With r²SCAN, we obtain for Mo2SnSi (R3m) a unit-cell volume (hexagonal axes, 12 atoms) of 199.9 Å³.

Calculations on LiPF6 (R-3) with r2SCAN+rVV10 yield a conventional cell volume (hexagonal axes, 24 atoms) of 245.0 Å³.

With GGA-PBEsol, we obtain for NaLiMo2O4 (C2/m) a volume of the unit cell of 157.0 Å³, a number of formula units Z of 2 and a volume per atom of 9.811 Å³.

With SCAN+rVV10, we obtain for SrMgCr2O8 (I-4m2) a unit cell volume (24 atoms) of 320.1 Å³.

Calculations on FeNi2O4 (Fd-3m) with GGA-PBEsol (remark: doubtful) yield a cell volume of 509.8 Å³ and a number of atoms in the cell of 56.

With r²SCAN, we obtain for LiTiIrSn (F-43m) a volume of the conventional unit cell of 247.2 Å³ and a number of formula units Z of 4.

With r²SCAN, we obtain for MgPbSe2 (C2/m) a volume of the unit cell of 401.1 Å³, a number of atoms in the cell of 16 and a volume per atom of 25.07 Å³.

Calculations on CaReH9 (P6_3/mmc) with PET-OMAD-S (machine-learned potential) yield a volume of the unit cell of 173.3 Å³, a number of formula units Z of 2 and a volume per atom of 7.878 Å³.